DFT results

[HSE06] Ba4Ga2O7 (P21/c), Er on Ba's site, site 4e at 0.25 0.21 0.96 (remark: 4f levels left out): transition level above valence band (+1/-1) = 4.13 eV, transition level below conduction band (+1/-1) = 0.91 eV
[r2SCAN+rVV10] Au2Sb2Te (Cmc21): elastic constant (C11) = 102 GPa, elastic constant (C12) = 63.2 GPa, elastic constant (C13) = 59.9 GPa, elastic constant (C22) = 95.2 GPa, elastic constant (C23) = 62.4 GPa, elastic constant (C33) = 93.3 GPa